Calculations on Y<sub>3</sub>As<sub>2</sub>Bi (space group P-3m1) (+0.8% isotropic strain within the (0001) plane) with HSE06 hybrid DFT yield a DOS near E<sub>F</sub> (about ±0.2 eV) of 0.127 states/eV per atom, a strain energy of 1.172 meV per atom and a mean in-plane normal stress in the tension-positive convention of 0.935 GPa.

Calculations on LiUI<sub>6</sub> (space group P-31m) with r2SCAN+rVV10 yield a 6d-projected electron count per U site in the occupied bands of 2.7, a 5f-projected electron count per U site in the occupied bands of 2.9, a band center ε_5f − E<sub>VBM</sub> of occupied U states of -0.82 eV, a 5p-projected electron count per I site in the occupied bands of 5.1 and a band center ε_5p − E<sub>VBM</sub> of occupied I states of -1.56 eV.